Q: What does PBEsol give for AgLi$_2$Pb (F-43m)?
A: The logarithmic average phonon frequency ω$_{log}$ with spin-orbit coupling is 8.3 meV, the intrinsic London penetration depth including spin-orbit interaction is 42 nm, the clean-limit coherence length with SOC is 1900 nm and the λ⟨ω²⟩ with SOC is 139 meV².